Calculated properties

Within MACE-MPA-0+D3(BJ) (machine-learned potential), Be2Hg4TeSe5 (Cm) is found to have a cell volume V (24 atoms) of 606.4 Å³. GaN was studied in DFT-PBEsol, where its cell volume V (4 atoms) equals 45.44 Å³.